[PET-OMAD-S (machine-learned potential)] NbIrSi (Pnma): volume of the conventional unit cell = 175.6 Å³, number of formula units Z = 4, volume per atom = 14.64 Å³
[GGA-PBEsol] alpha-TiPt: cell volume V (4 atoms) = 60.47 Å³, volume per atom = 15.12 Å³
[r²SCAN] CaPdAs (P-6m2): unit cell volume = 63.66 Å³, number of formula units Z = 1
[PET-OMat-S (machine-learned potential)] In2AsN (P4/mmm): cell volume V = 75.66 Å³, number of atoms in the cell = 4
[r²SCAN] MgZn2 (I4_1/amd): volume of the conventional unit cell (24 atoms) = 390.2 Å³
[MACE-MPA-0 (machine-learned potential)] WMoIrAl (F-43m): volume of the unit cell (16 atoms) = 236.1 Å³, volume per atom = 14.76 Å³
[WC] Ba3Sc2Cu2O5Se2 (I4/mmm): conventional cell volume = 476.4 Å³, number of formula units Z = 2, volume per atom = 17.02 Å³
[r²SCAN+D4] orthorhombic silicon(IV) sulfide (Ibam): unit cell volume = 293.7 Å³, number of formula units Z = 4
[TM] Ni5GeGa (P4/mmm): unit-cell volume = 83.37 Å³, number of formula units Z = 1
[PET-OMAD-S (machine-learned potential)] Pd2Ge3 (Pnma): unit cell volume (Z = 4) = 334.8 Å³, volume per atom = 16.74 Å³
[GGA-PBEsol] Ba2VO3F3 (Cm): unit-cell volume = 261.0 Å³, number of atoms in the cell = 18
[r²SCAN] K4ZnSb2 (R-3m): cell volume (hexagonal axes, 21 atoms) = 899.0 Å³, volume per atom = 42.81 Å³
[r²SCAN] NiPtAl2 (P4/mmm): cell volume V (Z = 1) = 52.80 Å³
[HSE] TaTiW2 (P2/m): unit-cell volume = 65.55 Å³, number of formula units Z = 1, volume per atom = 16.39 Å³
[rev-vdW-DF2] VReS2Te2 (P-6m2): unit cell volume = 127.9 Å³, number of formula units Z = 1
[vdW-DF2] Ta2PtPd (Amm2): cell volume V = 142.8 Å³, number of formula units Z = 2
[HSE] Mg3ZnO4 (Pm-3m): unit cell volume = 75.28 Å³, number of formula units Z = 1
[r²SCAN+rVV10] half-Heusler HfIrSb: unit cell volume = 247.9 Å³, number of atoms in the cell = 12, volume per atom = 20.66 Å³
[GGA-PBEsol] Fe3Co2Ni (Cmmm): volume of the unit cell (12 atoms) = 131.4 Å³
[r²SCAN] Nb4Mn (I4/m): conventional cell volume = 165.4 Å³, number of atoms in the cell = 10, volume per atom = 16.54 Å³
[GGA-PBEsol] Pb4CaTe5 (R-3m): cell volume V (hexagonal axes) = 994.2 Å³, number of atoms in the cell = 30, volume per atom = 33.14 Å³
[GGA-PBE] LiBa(BF4)F2 (P2_1): unit cell volume (Z = 2) = 245.0 Å³
[rev-vdW-DF2] NbSi3C2Ge2 (P3m1): unit cell volume = 120.4 Å³, number of formula units Z = 1
[vdW-DF2] Sr2Pt3Sn (R-3m): cell volume (hexagonal axes, 18 atoms) = 433.5 Å³
[optB86b-vdW] ScInN2 (R-3m): unit cell volume (hexagonal axes) = 144.8 Å³, number of atoms in the cell = 12
[rev-vdW-DF2] ZnCl2 (C2/m): unit cell volume (Z = 2) = 127.4 Å³
[r²SCAN] Sc3AsTe (P21/m): volume of the unit cell (Z = 2) = 227.1 Å³, volume per atom = 22.71 Å³
[GGA-PBEsol] Al2S2Se (Immm): unit cell volume (Z = 2) = 190.5 Å³
[r²SCAN] Ga4As3Bi (P-43m): cell volume V (Z = 1) = 199.0 Å³
[vdW-DF-cx] K2HfI6 (I4/m): volume of the unit cell (Z = 2) = 719.3 Å³
[GGA-PBEsol] Sr2RhAl (R3m): cell volume (hexagonal axes) = 383.8 Å³, number of atoms in the cell = 12, volume per atom = 31.98 Å³
[optPBE-vdW] C28H20F4N6 (P2_1/m) (remark: doubtful: the cell isn't fully relaxed): volume of the conventional unit cell (Z = 2) = 1187 Å³